Li₃Sr₂Br₇ [Cmc2₁, No. 36] was studied in r2SCAN+rVV10, where its heat of formation equals -2.01 eV atom⁻¹.
Within DFT (r2SCAN), Y₅FeRu [Cc, No. 9] is found to have a heat of formation of -0.08 eV atom⁻¹.
Within r2SCAN+rVV10, Y₆RhAs₂ [P-62m, No. 189] is found to have a heat of formation of -0.95 eV atom⁻¹.
Within DFT (PBEsol), Ti₃Ge [Pm-3n, No. 223] is found to have a heat of formation of -0.47 eV atom⁻¹.